DFT results

[PET-OMat-S+D3(BJ) (machine-learned potential)] Ga2MgSiSb4 (I-42m): volume of the unit cell (Z = 2) = 468.8 Å³
[revTPSS] TaYO4 (P-4m2): unit cell volume (6 atoms) = 68.87 Å³
[hybrid DFT (HSE06)] LaCeInGe2 (Cmmm) (remark: doubtful): conventional cell volume = 517.5 Å³, number of formula units Z = 4
[LAK] W2Ta (Cmme): volume of the unit cell (12 atoms) = 203.5 Å³
[DFT (r2SCAN)] SnRhLiO4 (Imma): unit-cell volume = 327.3 Å³, number of atoms in the cell = 28
[DFT (r2SCAN)] wurtzite MgTe: unit-cell volume = 135.2 Å³, number of atoms in the cell = 4
[DFT (r2SCAN)] Cd2Hg2SSe3 (Amm2): cell volume V (16 atoms) = 454.3 Å³
[PBEsol0+SOC] Cd2MgSTe2 (C2): cell volume V = 321.5 Å³, number of atoms in the cell = 12
[r2SCAN+rVV10] TlBiO8N2 (P2221): conventional cell volume (Z = 2) = 284.2 Å³
[DFT (LDA)] Bi2I4O13 (P212121): cell volume V = 1105 Å³, number of formula units Z = 4
[vdW-DF3-opt2] alpha-Na2B4O7: volume of the conventional unit cell = 582.9 Å³, number of atoms in the cell = 52
[DFT (r2SCAN)] CsRbAu2S4 (P4/m): volume of the conventional unit cell = 225.5 Å³, number of formula units Z = 1
[DFT-PBEsol] BiTe3 (R3m): unit cell volume (hexagonal axes) = 377.7 Å³, number of formula units Z = 3
[r2SCAN+rVV10] MgSc2GeO5 (P3m1): cell volume (Z = 1) = 108.2 Å³
[SevenNet-l3i5 (machine-learned potential)] In7As4Sb3 (R3): unit cell volume (hexagonal axes) = 1363 Å³, number of formula units Z = 3
[SevenNet-l3i5 (machine-learned potential)] GaInNi2Fe4 (P-4m2) (remark: doubtful: it relaxed to a cell whose proportions differ from the given one's by over 8%): unit cell volume (8 atoms) = 101.2 Å³, volume per atom = 12.65 Å³